Calculations on CoAu7 (Fm-3m) with hybrid DFT (HSE06) (remark: not the ground state; doubtful) yield a net moment m per formula unit of 2.11 μB.
With r²SCAN+U, we obtain for PbBiMnO4 (Pc) a total spin moment of 4.00 μB/formula unit.
With DFT-PBE, we obtain for Bi2MnAlO6 (Amm2) (remark: another spin order may be lower) a net magnetic moment of 3.98 μB per formula unit.
Calculations on Nb3SnBP (R3m) with DFT (r2SCAN) yield a net magnetic moment of 0.00 μB/formula unit.